formula & symmetry & case & method & κ_l,avg (300 K, BTE, r2SCAN, mass of one element modified) [W/mK] & lattice thermal conductivity along the most conductive direction at 300 K (BTE, r2SCAN, atomic mass of one element changed) [W/mK] & minimum over directions of the lattice thermal conductivity κ_l at 300 K from r2SCAN Boltzmann transport with mass substitution on one element [W/mK] & r2SCAN-BTE phonon thermal conductivity anisotropy factor (highest/lowest direction) at 300 K after changing the atomic mass of one element & r2SCAN BTE isotope-pure κ_ph at T = 300 K, averaged over directions, with one element assigned a different mass [W/mK] & r²SCAN BTE mode-averaged phonon linewidth normalized by frequency at 300 K with mass substitution on one element [%] \\
\hline
MgPo (magnesium polonide) & F4̄3m, cubic & temperature: 300, mass of: Mg, mass: 209.0 & Boltzmann equation in r²SCAN, with Mg's mass set to 209 & 4.93 & 4.93 & 4.93 & 1.00 & 5.09 & 1.92 \\